rhombohedral potassium hexafluoroarsenate(V) [R$\bar{3}$] by PBE+D3 → unit cell volume (hexagonal axes, 24 atoms) 341.5 Å³
RhNi$_{4}$Al$_{5}$ [P4/mmm] by LAK → unit cell volume 124.1 Å³, number of atoms in the cell 10
BaSnNCl [R3m] by PBEsol → unit cell volume (hexagonal axes) 288.5 Å³, number of formula units Z 3
Cs$_{2}$NaTaSe$_{4}$ [I$\bar{4}$2m] by PBEsol → unit cell volume (16 atoms) 541.9 Å³, volume per atom 33.87 Å³
Ba4Mg3Cu [P4/mmm] by PET-OMAD-S (machine-learned potential) → unit cell volume (8 atoms) 287.2 Å³
C15 SmRh$_{2}$ by B3LYP → unit cell volume (24 atoms) 447.1 Å³
Ga$_{2}$PN [P$\bar{4}$m2] by r2SCAN+rVV10 → unit cell volume 61.36 Å³, number of formula units Z 1
Ta$_{2}$Nb$_{3}$N$_{5}$ [R$\bar{3}$m] by PBE → unit cell volume (hexagonal axes) 324.2 Å³, number of atoms in the cell 30
Os4Ga [I4/m] by PBEsol → unit cell volume 140.0 Å³, number of formula units Z 2
Mo$_{2}$CoNiSi$_{2}$ [R$\bar{3}$m] by PBEsol → unit cell volume (hexagonal axes, Z = 3) 256.5 Å³
YBi$_{3}$Cl$_{12}$ [Im$\bar{3}$m] by r²SCAN → unit cell volume 1235 Å³, number of atoms in the cell 32
Rh$_{2}$AgZn$_{3}$ [Cmmm] by PBEsol → unit cell volume (12 atoms) 164.1 Å³
PuP2O7 [Pa-3] by r²SCAN → unit cell volume 682.0 Å³, number of atoms in the cell 40
Hf$_{2}$TaC$_{2}$N [P3m1] by MACE-MPA-0 (machine-learned potential) → unit cell volume 70.86 Å³, number of atoms in the cell 6, volume per atom 11.81 Å³
Mg$_{2}$Al$_{3}$InTe$_{8}$ [Pm] by PET-OMAD-S (machine-learned potential) → unit cell volume (14 atoms) 451.8 Å³
Li$_{4}$ZnSeO$_{6}$ [C2] by r²SCAN → unit cell volume 209.5 Å³, number of formula units Z 2, volume per atom 8.730 Å³